O3-lithium titanium disulfide
functional: r²SCAN
conventional cell volume (hexagonal axes): 195.0 Å³
number of formula units Z: 3

CuKNaO10Si4 (P-1)
functional: r²SCAN
unit cell volume: 455.9 Å³
number of formula units Z: 2

B2 AuY (Pm-3m)
functional: PET-OMat-S (machine-learned potential)
unit cell volume: 46.80 Å³
number of atoms in the cell: 2

Ag3GeS4 (I-42m)
functional: HSE
unit cell volume: 361.9 Å³
number of formula units Z: 2
volume per atom: 22.62 Å³